[r2SCAN] BaCu2Al3 (space group P6/mmm): ε′(633 nm) = -8.9, optical dielectric constant (imaginary part, 633 nm) = 25
[r2SCAN] Mg2PdAu (space group Fm-3m): Fermi-level DOS including spin-orbit effects = 0.30 per eV per atom
[GFN1-xTB (tight binding)] ordered Sn0.6Si0.3Ge0.1 (space group R3m), +1% uniaxial deformation along [11-20]: lowest zone-centre optic mode frequency (negative when imaginary) = 18.55 cm^-1
[r2SCAN+rVV10] RbAg2SbSe4 (space group I-42m): energy above the ground-state hull = 34 meV/atom, energy of cohesion = 3.03 eV/atom, calculated density = 5.36 g/cc, E_form (SOC) = -0.428 eV/atom
[HSE06] BaCu2HfS4 (space group I222): calculated bandgap energy = 2.36 eV
[PET-OMat-S (machine-learned potential)] Fe13Co3 (space group P4/mmm): elastic tensor component C44 = 110.2 GPa, isotropic Poisson ratio (VRH) = 0.261, longitudinal wave speed cL in a polycrystal = 5.792 km/s, aggregate shear-wave velocity VS = 3.293 km/s, Debye temperature (elastic) = 482.9 K
[r2SCAN] CaMg3Zn8 (space group P3m1): Ca-site Vzz = -0.19 ×10²¹ V/m², asymmetry parameter of the electric field gradient at Ca = 0.00, magnitude of CQ(Ca) = 0.192 MHz, highest nuclear quadrupole resonance frequency of calcium = 0.041 MHz
[PBEsol] ordered GaP0.5As0.25Sb0.25 (space group P3m1): V/N = 22.7 Å3/atom